We ran r2SCAN meta-GGA on MgTa₂N₄ [P2₁2₁2₁] and found that its conventional cell volume is 342.7 Å³, its number of atoms in the cell is 28 and its volume per atom is 12.24 Å³.
We ran r2SCAN+rVV10+SOC on Ta3B4 [Immm] and found that its conventional cell volume is 143.2 Å³ and its number of formula units Z is 2.
When TlInP₂ [R3m] is calculated with DFT (PBEsol), the conventional cell volume (hexagonal axes) is 314.9 Å³ and the number of atoms in the cell is 12.
We ran PET-OMAD-S (machine-learned potential) on Hf3TaAl2C2 [P3m1] and found that its conventional cell volume (8 atoms) is 125.3 Å³ and its volume per atom is 15.66 Å³.
When ordered Cd₀.₅Zn₀.₅CuO₂ [P4̄2m] is calculated with DFT (PBEsol), the conventional cell volume is 91.70 Å³ and the number of atoms in the cell is 8.
We ran PW91 on B2 TiOs [Pm3̄m] and found that its conventional cell volume (Z = 1) is 29.63 Å³.
When Hf₃Bi [P4₂/n] is calculated with r2SCAN+rVV10, the conventional cell volume (Z = 8) is 729.0 Å³.
We ran HSE03 on IrCo2AlGa2 [I4mm] (remark: doubtful) and found that its conventional cell volume is 305.1 Å³ and its number of formula units Z is 4.
When PbTa₄C₄Sn [P3m1] is calculated with r2SCAN meta-GGA, the conventional cell volume is 167.1 Å³ and the number of formula units Z is 1.
We ran DFT (PBEsol) on ZrCuIn [F-43m] and found that its conventional cell volume is 231.9 Å³ and its number of formula units Z is 4.
We ran DFT (PBEsol) on LaMo2Ga2C [P4/mmm] and found that its conventional cell volume is 101.1 Å³ and its number of formula units Z is 1.
We ran r2SCAN meta-GGA on V₂FeGa [F4̄3m] and found that its conventional cell volume (16 atoms) is 207.7 Å³.
When W₃Mo₅N₈ [P6̄m2] is calculated with DFT (PBEsol), the conventional cell volume is 158.4 Å³ and the number of formula units Z is 1.
We ran r2SCAN meta-GGA on AgZnSi₃As₅ [P1] and found that its conventional cell volume is 219.0 Å³ and its number of atoms in the cell is 10.
We ran rev-vdW-DF2 on CaPbF₄ [P4/nmm] and found that its conventional cell volume (12 atoms) is 188.7 Å³.
When KIrO₃ [Fd3̄m] is calculated with DFT (PBE), the conventional cell volume (80 atoms) is 1126 Å³.